Simulation summary

Formula & Space group & System & Theory & Softest optical mode frequency at q = 0 (negative if unstable) [1/cm] \\
\hline
palmierite-type Ba3Nb2O8 & R-3m & - & DFT-HSE06 & -57.50 \\
MgPd6Re & I4mm & - & PET-OMat-S (machine-learned potential) & 98.34 \\
C3Ge4Pb & P3m1 & lattice parameters set to Ge4SnC3 values & DFT (LDA) & 57.18 \\
SOF2 & Pca21 & - & HSE06+D3(BJ) & 27.73 \\
As2BaTl2 & R-3m & - & DFT-r2SCAN & 34.93 \\
P4SiTl2Zn & I-42m & - & WC & 52.82 \\
CdHgSe4Zn2 & P3m1 & P = 2 GPa & PET-OMat-S (machine-learned potential) & 22.44 \\
GeSi8C & R3m & +1.5% biaxial strain in the (10-10) plane, other dimensions held & DFT-r2SCAN & 76.92 \\